Computed values

C₁₃H₉FN₂O₄ [P2₁]
functional: r2SCAN+rVV10
hole mass along the a-axis: 13 m0
effective mass of holes in the b direction: 24 m0